DFT results

- SrLaIn2 (P21/m): DFT (r2SCAN) absolute value of eQV_zz/h at the lanthanum nucleus 34.5 MHz, highest nuclear quadrupole resonance frequency of lanthanum 7.32 MHz